Simulation summary

When Li2SiS3 (Cmc2_1) is calculated with DSH, the calculated minimum vertical band gap is 5.313 eV.
We ran HSE06 on ZnAc2O4 (I4/mmm) and found that its calculated minimum vertical band gap is 4.378 eV.
When InAl2N3 (P3m1) is calculated with DD-RSH-CAM, the calculated minimum vertical band gap is 2.667 eV.
We ran revPBE0 on InAl2GaBAs5 (Cm) and found that its calculated minimum vertical band gap is 2.128 eV.